DFT results

Crystal; Space group; Functional; Remark; Result
Fe2AsSe3; No. 14; r²SCAN; -; conventional cell volume (Z = 8) 781.0 Å³
InAu2Ca; No. 225; WC; -; volume of the unit cell (Z = 4) 332.5 Å³
Al5Zr2Si; No. 11; r²SCAN; -; cell volume V (Z = 2) 272.5 Å³
CrFe2Pt; I-4m2; r²SCAN; doubtful; "volume of the unit cell 105.9 Å³; number of atoms in the cell 8; volume per atom 13.24 Å³"
GaIn3B2As6; No. 156; r2SCAN+D4; -; "unit-cell volume 266.6 Å³; number of atoms in the cell 12"
HfRh2Cu; Fm-3m; optB86b-vdW; -; unit cell volume (Z = 4) 237.4 Å³
Zr3N4; No. 62; GGA-PBEsol; -; volume of the unit cell (28 atoms) 339.8 Å³
MoWZn2N4; No. 187; AM05; -; "unit-cell volume 77.70 Å³; number of formula units Z 1"
SrO2; No. 87; r²SCAN; -; "cell volume 457.4 Å³; number of formula units Z 8; volume per atom 19.06 Å³"
Al3InNAs3; No. 8; GGA-PBE; -; "volume of the conventional unit cell 689.9 Å³; number of formula units Z 4"
NaCl-type GaAs; -; GFN1-xTB (tight binding); -; unit cell volume (8 atoms) 157.3 Å³
PdLiKF5; No. 15; r²SCAN; -; "conventional cell volume 484.5 Å³; number of formula units Z 4; volume per atom 15.14 Å³"